First-principles data

According to DFT (r2SCAN), the point defect C$_\text{i}$ in monoclinic HfOZr$_{4}$ (space group C2/c) has a binding energy of a single interstitial C atom of 2.02 eV, a relaxation volume Ω$_{rel}$ of an interstitial carbon atom of 5.1 Å3 and a change in the cell's net magnetic moment due to a single carbon interstitial of 0.00 μB.